Simulation summary

[r2SCAN] Bi2ZnRhO6 (space group R3, No. 146): modulus of the Rh atomic spin moment with SO coupling = 0.34 Bohr magnetons, net μ_spin (SOC) = 0.91 μB per formula unit
[r2SCAN] ScHf2Ge2 (space group P4/mbm, No. 127): modulus of the Sc atomic spin moment with SO coupling = 0.00 Bohr magnetons, net μ_spin (SOC) = 0.00 μB per formula unit
[r2SCAN+rVV10] CsLiSbCl6 (space group P312, No. 149): modulus of the Sb atomic spin moment with SO coupling = 0.19 Bohr magnetons
[r2SCAN] MnAg4Au3 (space group C2/m, No. 12): modulus of the Mn atomic spin moment with SO coupling = 4.32 Bohr magnetons
[r2SCAN] MnNiPt3 (space group Cmcm): modulus of the Mn atomic spin moment with SO coupling = 3.88 Bohr magnetons, modulus of the Ni atomic spin moment with SO coupling = 1.01 Bohr magnetons
[r2SCAN] uranium digermanide (space group Cmmm, No. 65): modulus of the U atomic spin moment with SO coupling = 2.01 Bohr magnetons
[r2SCAN+rVV10] Ag2Sc2USe6 (space group C2/m, No. 12): modulus of the U atomic spin moment with SO coupling = 1.86 Bohr magnetons
[r2SCAN+rVV10] NaMnUSe4 (space group Imma, No. 74): modulus of the Mn atomic spin moment with SO coupling = 4.19 Bohr magnetons, modulus of the U atomic spin moment with SO coupling = 1.57 Bohr magnetons, net μ_spin (SOC) = 5.93 μB per formula unit
[r2SCAN] Ti5CrIr4 (space group P4/mmm, No. 123): modulus of the Cr atomic spin moment with SO coupling = 1.10 Bohr magnetons
[r2SCAN+rVV10] LiGdTe2 (space group R-3m, No. 166): modulus of the Gd atomic spin moment with SO coupling = 7.00 Bohr magnetons
[r2SCAN+rVV10] Hg2Cr2TaS6 (space group C2/m): modulus of the Cr atomic spin moment with SO coupling = 2.49 Bohr magnetons
[r2SCAN] Eu2RhIr3 (space group R-3m, No. 166): modulus of the Eu atomic spin moment with SO coupling = 6.65 Bohr magnetons, modulus of the Rh atomic spin moment with SO coupling = 0.22 Bohr magnetons, modulus of the Ir atomic spin moment with SO coupling = 0.35 Bohr magnetons, net μ_spin (SOC) = 12.54 μB per formula unit
[r2SCAN+U+rVV10] TlMnICl2 (space group P21/m): modulus of the Mn atomic spin moment with SO coupling = 4.32 Bohr magnetons
[r2SCAN] NpPN (space group Cmcm, No. 63): modulus of the Np atomic spin moment with SO coupling = 2.34 Bohr magnetons, modulus of the N atomic spin moment with SO coupling = 0.17 Bohr magnetons
[r2SCAN+rVV10] CaUI6 (space group C2/c, No. 15): modulus of the U atomic spin moment with SO coupling = 1.92 Bohr magnetons, net μ_spin (SOC) = 1.92 μB per formula unit
[r2SCAN+rVV10] Tl3Bi2CrS6 (space group C2/m, No. 12): modulus of the Cr atomic spin moment with SO coupling = 2.77 Bohr magnetons